Simulation summary

Task: estimate the r²SCAN+rVV10 result for P21/m MoTe2(001) on P41212 TeO2(101) (remark: this method failed a lab check: work of separation).
Answer: work of separation 0.25 J m⁻²